First-principles data

According to r²SCAN, Mg4IrAu2 (R-3m) has a DOS at the Fermi level of 0.38 per eV per atom.
At the r²SCAN level, tetragonal Ba2Pt3ZnSn4 (No. 115) shows a ρλ along the worst axis of 30.2 ×10⁻¹⁶ Ω m².
According to r²SCAN, La8CoGa2 (C2/m) has a magnetic moment of 0.10 Bohr magnetons per atom.
At the r²SCAN level, orthorhombic LaTa2N4 (No. 63) shows a bulk modulus B0 of 251 GPa.
According to r²SCAN, the (111) surface of Ag7NiAl7SiTe16 (P2) (no spin) has a surface formation energy of 0.35 J m⁻².
At the rVV10 level, Sr2CdI6 (P-31m) (at 3 GPa) (remark: without LO-TO splitting) shows a highest phonon wavenumber at q = 0 (without LO–TO splitting) of 160 1/cm.
At the r2SCAN+U level, monoclinic FeTi2O5 (No. 15) shows a VB1–VB2 splitting in the spin channel of the VBM of 0.00 eV.
According to r²SCAN, monoclinic Ni2FeSe4 (No. 12) has an orbital-resolved DOS at EF for Ni 3d (eV⁻¹ per Ni atom) of 0.25, an orbital-resolved DOS at EF for Fe 3d (eV⁻¹ per Fe atom) of 0.83 and an orbital-resolved DOS at EF for Se 4p (eV⁻¹ per Se atom) of 0.40.
According to r²SCAN, cubic Ti4Ir7Ge6 (No. 229) has a formation energy from the elements of -0.64 eV/atom.
At the r2SCAN shifted to the HSE06 gap level, tetragonal Si2BP (No. 122) shows a calculated absorption onset relative to the band gap of 2.06 eV, a lowest photon energy with direct absorption coefficient α_dir ≥ 10 μm⁻¹ of 4.01 eV, an absorption coefficient at 589 nm from direct transitions of 0.031 per μm and an ideal solar conversion efficiency of a 0.5 micron thick PV cell without phonon-assisted absorption of 2.0 %.
According to r²SCAN, tetragonal Hf2TiZn (No. 123) has a ρλ along the worst axis of 17.8 ×10⁻¹⁶ Ω m².
At the r2SCAN + SOC level, free holes in 3R-MoSeS (remark: The undoped crystal's own electrons and holes change the coefficient by 10 μV/K or more up to 10¹⁸ per cm³ at 900 K, and the second set's often at heavier doping and lower temperature too. Those values hang on the gap, and on giving electrons and holes the same relaxation time. r2SCAN usually makes a gap too narrow. HSE06 gives these bands a gap of 1.33 eV) shows a S at carrier concentration 1e+18 cm⁻³ and T = 300 K of 469 μV K⁻¹, a S at carrier concentration 1e+19 cm⁻³ and T = 300 K of 274 μV K⁻¹, a S at carrier concentration 1e+20 cm⁻³ and T = 300 K of 106 μV K⁻¹ and a S at carrier concentration 1e+21 cm⁻³ and T = 300 K of 27 μV K⁻¹.
According to r²SCAN, Ca6ZnGa3 (P21/m) has a main component Vzz of the EFG tensor at Zn of 3.15 ×10²¹ V/m², a ηQ(Zn) of 0.42, a Zn quadrupolar coupling magnitude of 9.29 MHz and a highest ν_NQR(Zn) of 2.70 MHz.
At the r²SCAN level, triclinic Pt4Cu7 (No. 2) shows a formation energy from the elements of -0.13 eV/atom.
According to BEEF-vdW, trigonal Hf3FeCo2 (No. 164) has a calculated electronic band gap of 0.00 eV.
According to r²SCAN, hexagonal FeNi6Rh (No. 187) has an ε2^inter(0.5 eV) of 61, an ε2^inter(0.75 eV) of 39, an ε2^inter(1 eV) of 43, an ε2^inter(1.25 eV) of 47, an ε2^inter(1.5 eV) of 41 and an ε2^inter(2 eV) of 31.
At the r²SCAN level, orthorhombic NbIrZn2 (No. 59) shows a formation energy from the elements of -0.37 eV/atom.
According to r2SCAN+rVV10, triclinic C11H17CdCl2N3 (No. 2) has a per-atom electron population of the occupied C(2p) states of 2.9, a centroid of the occupied C 2p PDOS (E_VBM = 0) of -5.07 eV, a per-atom electron population of the occupied Cl(3p) states of 5.7 and a centroid of the occupied Cl 3p PDOS (E_VBM = 0) of -1.07 eV.
According to r2SCAN + SOC, free holes in tetragonal ordered SrSe0.8S0.2 (No. 139) has a S at carrier concentration 1e+18 cm⁻³ and T = 900 K of 656 μV K⁻¹, a S at carrier concentration 1e+19 cm⁻³ and T = 900 K of 458 μV K⁻¹, a S at carrier concentration 1e+20 cm⁻³ and T = 900 K of 267 μV K⁻¹ and a S at carrier concentration 1e+21 cm⁻³ and T = 900 K of 121 μV K⁻¹.
At the r2SCAN with HSE06 band edges level, vanadium replacing Li in alpha-Li2O (at the defect's most favorable μ limit) shows a formation energy (charge +4, Fermi level at VBM) of -5.55 eV, a formation energy (charge +3, Fermi level at VBM) of -5.46 eV, a formation energy (charge +2, Fermi level at VBM) of -4.32 eV, a formation energy (charge +1, Fermi level at VBM) of -0.76 eV, a formation energy (charge 0, Fermi level at VBM) of 3.97 eV and a formation energy (charge -1, Fermi level at VBM) of 9.73 eV.
At the r²SCAN level, orthorhombic Nb4V2Si5 (No. 72) shows a ρλ along the worst axis of 29.4 ×10⁻¹⁶ Ω m².
According to r²SCAN, SrBiO2I (Cmcm) has a shear modulus of 23 GPa and a Young's modulus of 58.2 GPa.
At the r²SCAN level, Sr12Zn5In (Immm) shows an intraband plasma frequency of 1.81 eV, an RMS Fermi velocity of 2.75 ×10⁵ m/s, a resistivity–mean free path product (ρλ) of 44.8 ×10⁻¹⁶ Ω m², a minimum plasma frequency of 1.66 eV, an ωp,max of 2.02 eV and a ρ0λ along the best axis of 35.7 ×10⁻¹⁶ Ω m².
At the r²SCAN level, monoclinic MgZn2Te3 (No. 9) shows a slope of the CB edge energy vs. temperature at room temperature in a fixed cell of -0.23 meV/K, a fixed-lattice zero-point renormalisation of the conduction band edge of -26 meV and a CBM renormalization at room temperature without thermal expansion of -83 meV.
At the r2SCAN+U level, monoclinic Bi2CuTiO6 (No. 14) shows an E above hull of 78 meV per atom, a crystal density of 8.45 g cm⁻³ and a DFT+SOC formation energy of -1.689 eV/atom.
According to GGA-PBEsol, rhombohedral CdIn4P4Se (No. 160) has a formation energy from the elements of -0.27 eV/atom.
According to r²SCAN, monoclinic NiPd2Pt3 (No. 15) has a calculated electronic band gap of 0.00 eV.
At the r2SCAN+U and HSE06 level, Ba3Co2RuO9 (Cm) shows a static relative permittivity of 18.8.
At the r²SCAN level, SrPd2Sb (Pna21) shows a ρλ along the worst axis of 76.9 ×10⁻¹⁶ Ω m².
According to r2SCAN+U, monoclinic FeMoO4 (No. 14) has a mh* (7° from c*) of 11 m₀.
At the r²SCAN level, monoclinic La3Pt4In7 (No. 12) shows a cell volume per atom of 23.2 A^3/atom.
At the r2SCAN+U level, Mg2MnWO6 (R3) shows a calculated min. direct gap of 2.49 eV.